NbZn<sub>3</sub>Zr<sub>4</sub> in P4/mmm, sodium-on-zirconium substitution (NaZr) (next to 4 Nb, 4 Zn and 6 Zr), 12.5% Na-doped by GGA-PBEsol => average bond length at the dopant site (14 nearest neighbors) 3.136 Å, per-atom volume change ΔV/V<sub>0</sub> -0.080 %